Calculated properties

ZrPt2S5Se in P3m1 (on the lattice of TiPt2S5Se) was studied in rVV10, where its lowest optical phonon at the zone centre (negative if imaginary) equals 31.49 cm⁻¹. PbGe2Si5 in Cm (on the lattice of Sn2PbSi5) was studied in DFT (r2SCAN), where its lowest optical phonon at the zone centre (negative if imaginary) equals 59.52 cm⁻¹. GaVO4 (gallium vanadium oxide) in I-4 (under an applied pressure of 4 GPa) was studied in DFT (PBEsol) (remark: doubtful: it relaxed to a cell whose proportions differ from the given one's by over 8%), where its lowest optical phonon at the zone centre (negative if imaginary) equals 139.3 cm⁻¹. Within MACE-MPA-0 (machine-learned potential), YAlO3 (yttrium aluminum oxide) in P21/m is found to have a lowest optical phonon at the zone centre (negative if imaginary) of 90.11 cm⁻¹. Within HISS, Mg4SSe2Te in Pmm2 is found to have a lowest optical phonon at the zone centre (negative if imaginary) of 54.19 cm⁻¹. V3S5Se in P3m1 was studied in r2SCAN+D3(BJ), where its lowest optical phonon at the zone centre (negative if imaginary) equals 28.38 cm⁻¹. CuGeAsTe in R3m (at the lattice parameters of CuSiAsTe) was studied in DFT (PBEsol), where its lowest optical phonon at the zone centre (negative if imaginary) equals 40.27 cm⁻¹. the U-Mn compound U2Mn in P6/mmm was studied in PET-OMat-S (machine-learned potential), where its lowest optical phonon at the zone centre (negative if imaginary) equals -85.06 cm⁻¹. Within DFT (r2SCAN), GaAl3P3Sb in Cm (under an applied pressure of 2 GPa) is found to have a lowest optical phonon at the zone centre (negative if imaginary) of 63.45 cm⁻¹. Within DFT (PBEsol), Cs2Rb2BeAsP in R3m is found to have a lowest optical phonon at the zone centre (negative if imaginary) of 33.13 cm⁻¹. Within MACE-MPA-0+D3(BJ) (machine-learned potential), BaMgC2O6 in R-3 is found to have a lowest optical phonon at the zone centre (negative if imaginary) of 54.38 cm⁻¹. the Fe-Ni compound Fe2Ni in Cmmm was studied in DFT (PBEsol), where its lowest optical phonon at the zone centre (negative if imaginary) equals 163.6 cm⁻¹.